Calculated properties

r²SCAN+rVV10 gives La2RuZn2Si3 (Amm2) a cell volume V of 313.4 Å³ and a number of formula units Z of 2.

rVV10 predicts that C10H7Sb3 (P-1) has a cell volume V of 598.0 Å³, a number of formula units Z of 2 and a volume per atom of 14.95 Å³.

r²SCAN predicts that cubic Laves phase Co₂Zr has a cell volume V (24 atoms) of 319.8 Å³ and a volume per atom of 13.33 Å³.

PET-MAD-S 1.6 (machine-learned potential) predicts that K4CdAs2 (R-3m) has a cell volume V (hexagonal axes, Z = 3) of 806.4 Å³.

PBE0 predicts that pyrite-type SiAs2 (Pa-3) has a cell volume V (Z = 4) of 217.6 Å³.

MACE-MPA-0 (machine-learned potential) predicts that Ti₂CoPt₂Si₄ (titanium cobalt platinum silicide) (#164) has a cell volume V of 144.2 Å³, a number of atoms in the cell of 9 and a volume per atom of 16.03 Å³.

MACE-MPA-0+D3(BJ) (machine-learned potential) predicts that MoS₃SeW (#156) has a cell volume V (6 atoms) of 110.4 Å³.

r²SCAN predicts that ZnVAlO4 (Imma) has a cell volume V (28 atoms) of 280.8 Å³ and a volume per atom of 10.03 Å³.

GGA-PBEsol predicts that ScGaO3 (R-3) has a cell volume V (hexagonal axes) of 323.1 Å³, a number of atoms in the cell of 30 and a volume per atom of 10.77 Å³.

GGA-PBEsol predicts that SrTiO₃ (strontium titanium oxide) (#160) has a cell volume V (hexagonal axes, Z = 3) of 178.6 Å³.

GGA-PBE predicts that AlBiGaSb (#160) has a cell volume V (hexagonal axes) of 380.5 Å³ and a number of atoms in the cell of 12.

SevenNet-l3i5 (machine-learned potential) predicts that ZrTiO₄ (zirconium titanium oxide) (#31) has a cell volume V (12 atoms) of 233.7 Å³.

r²SCAN+U gives Sr₂VO₄ (strontium vanadium oxide) (#14) a cell volume V (Z = 4) of 424.2 Å³.

PET-OMAD-S (machine-learned potential) predicts that Pb₄SnSe₅ (lead tin selenide) (#166) has a cell volume V (hexagonal axes, Z = 3) of 840.6 Å³ and a volume per atom of 28.02 Å³.

PET-OMat-S (machine-learned potential) predicts that ScGaN2 (P3m1) has a cell volume V (8 atoms) of 105.6 Å³.

r²SCAN gives monoclinic NbO₄Tm a cell volume V of 284.4 Å³ and a number of atoms in the cell of 24.

GGA-PBEsol gives MnRu₂Al₅ intermetallic (#139) a cell volume V (Z = 4) of 428.7 Å³.

r²SCAN gives Br₃Li₆N (#14) a cell volume V (20 atoms) of 354.6 Å³.

PET-OMat-S (machine-learned potential) predicts that RuGa₂ intermetallic (#70) has a cell volume V (24 atoms) of 347.7 Å³.

GGA-PBEsol gives TiNbGe₂ (titanium niobium germanide) (#65) a cell volume V of 128.3 Å³, a number of formula units Z of 2 and a volume per atom of 16.03 Å³.

r²SCAN+D4 predicts that Heusler Co₂MnSi has a cell volume V (16 atoms) of 172.6 Å³.

r²SCAN gives In3SnO6 (Ibca) a cell volume V of 1073 Å³ and a number of formula units Z of 8.

PET-OMAD-S (machine-learned potential) predicts that Zr₃Pd₄P₄ (zirconium palladium phosphide) (#121) has a cell volume V of 371.1 Å³ and a number of atoms in the cell of 22.

MACE-MPA-0 (machine-learned potential) gives MgTi2O5 (Pmmn) a cell volume V (Z = 2) of 202.2 Å³ and a volume per atom of 12.63 Å³.

GGA-PBEsol predicts that In₅PS₃Sb₂ (#25) has a cell volume V (11 atoms) of 339.4 Å³.

rev-vdW-DF2 predicts that InGaSbCl (P3m1) has a cell volume V of 239.6 Å³ and a number of atoms in the cell of 8.

HSE06 gives Y₃AuZn₂ intermetallic (#164) a cell volume V of 138.9 Å³ and a number of formula units Z of 1.

SevenNet-l3i5 (machine-learned potential) gives LaPd2Ag3 (P6/mmm) a cell volume V of 123.1 Å³ and a number of formula units Z of 1.

HSE06 gives NaCd₂AlS₄ (sodium cadmium aluminum sulfide) (#121) a cell volume V (16 atoms) of 386.4 Å³.

PET-MAD-S 1.6+D3(BJ) (machine-learned potential) predicts that InGa3Te4 (P3m1) has a cell volume V of 251.9 Å³, a number of formula units Z of 1 and a volume per atom of 31.48 Å³.

vdW-DF3-opt2 gives I₂SiTh₂ (#164) a cell volume V of 169.7 Å³, a number of formula units Z of 1 and a volume per atom of 33.93 Å³.

r²SCAN predicts that Ni₆SnAs (nickel tin arsenide) (#123) has a cell volume V of 94.81 Å³ and a number of formula units Z of 1.